r2SCAN + SOC run on pirquitasite (AZTS) (space group I-4) (remark: The undoped crystal's own electrons and holes change the coefficient by 10 μV/K or more up to 10¹⁸ per cm³ at 900 K, and the second set's often at heavier doping and lower temperature too. Those values hang on the gap, and on giving electrons and holes the same relaxation time. r2SCAN usually makes a gap too narrow. HSE06 gives these bands a gap of 1.63 eV) finished: undoped conductivity over relaxation time (a, 600 K) = 0.00040 ×10¹⁸ per Ω m s, undoped conductivity over relaxation time (a, 900 K) = 0.018 ×10¹⁸ per Ω m s, undoped conductivity over relaxation time (c, 600 K) = 0.00045 ×10¹⁸ per Ω m s, undoped conductivity over relaxation time (c, 900 K) = 0.020 ×10¹⁸ per Ω m s
r2SCAN+rVV10 run on ZnHg3Te4(101) slab (space group I-42m) finished: surface energy = 0.36 J/m²
r2SCAN run on silver orthothiophosphate (Ag3PS4) (space group Pmn2_1), (010) surface, terminated by 2 S over 2 Ag, from the bulk band edges finished: surface electron affinity = 4.17 eV
r2SCAN run on CuNb2Si2 (space group Immm) finished: bulk modulus = 198 GPa
HSE06 run on RuCoAgF6 (space group P-31c) finished: computed least direct gap = 2.71 eV
r2SCAN+rVV10 run on RbK2TlBr6 (space group R3) finished: energy above hull = 45 meV/atom, cohesive energy = 2.80 eV/atom, density = 3.71 g/cm³, formation energy with spin-orbit coupling = -1.394 eV/atom
r2SCAN + SOC run on Al7S10 (space group R32), mobile electrons finished: Seebeck coefficient at 900 K (doping 1e+18 per cm³) = -678 μV/K, Seebeck coefficient at 900 K (doping 1e+19 per cm³) = -480 μV/K, Seebeck coefficient at 900 K (doping 1e+20 per cm³) = -282 μV/K, Seebeck coefficient at 900 K (doping 1e+21 per cm³) = -89 μV/K
r2SCAN run on AgZn2AlSe4 (space group I-42m) finished: static dielectric constant = 9.2
r2SCAN run on Fe3VZr2(01-12) slab (space group R-3m), terminated by half a plane of VFe over Zr finished: surface energy = 2.40 J/m²
r2SCAN run on ScTiPd3Au4 (space group Cm) finished: density = 13.50 g/cm³, mean distance to the nearest neighbour = 2.768 Å, lattice constant a = 9.201 Å, lattice constant b = 4.000 Å, lattice constant c = 8.552 Å, β of the conventional cell = 110.3 °
r2SCAN run on CoMgY2La (space group P4/mmm) finished: quadrupole coupling size (Co) = 53.9 MHz, highest NQR line (Co) = 11.6 MHz
r2SCAN run on Ta2Pd9Ga (space group P4/mmm) finished: states at the Fermi level = 0.61 per eV per atom
r2SCAN+D4 run on GaGeH3CO3 (space group R-3) finished: magnetic moment = 0.00 μB per atom
r2SCAN run on Ba2Ir2Ge2B (space group C2/m) finished: interband ε2 (3 eV) = 9.8, interband ε2 (5 eV) = 6.6
r2SCAN+rVV10 run on NpOF3 (space group C2/m) finished: nearest neighbours (Np–O) = 1.83 Å, nearest neighbours (Np–F) = 2.03 Å
PBEsol run on nickel (Ni) (space group Fm-3m), under biaxial strain of +1% in the (110) plane finished: orbital moment of the most magnetic element = 0.046 μB, energy relative to the unstrained cell = 2.611 meV/atom, mean in-plane stress, positive in tension = 4.172 GPa
HSE06 run on Ti5CsSe8 (space group C2/m) finished: sizes of the largest moments within atomic spheres (Ti) = 0.82 μB
HSE06 run on CaLa2ZrO6 (space group R3) finished: computed smallest direct gap = 6.191 eV
r2SCAN run on IrBa2O5 (space group Pnma) finished: elastic constant (C11) = 135 GPa, elastic constant (C12) = 52.3 GPa, elastic constant (C13) = 53.1 GPa, elastic constant (C22) = 187 GPa, elastic constant (C23) = 64.6 GPa, elastic constant (C33) = 156 GPa
r2SCAN run on AlGa2 (space group Cmmm) finished: width of hyperbolic range = 0.00 eV, mean interband ε2 from 800 to 2500 nm = 91
r2SCAN run on Mg2Ga2O5 (space group P21/m) finished: density = 4.96 g/cm³, energy above competing phases = 27 meV/atom, cohesive energy = 5.08 eV/atom
r2SCAN run on PtLa3Ge (space group Pnma) finished: volume = 29.8 Å³ per atom
r2SCAN run on B31 manganese monophosphide(100) slab, terminated by half a plane of Mn over P finished: surface energy = 1.77 J/m²
r2SCAN run on chalcopyrite ZnGeSb2(001) slab (space group I-42d) (remark: may be polar) finished: surface energy = 0.64 J/m²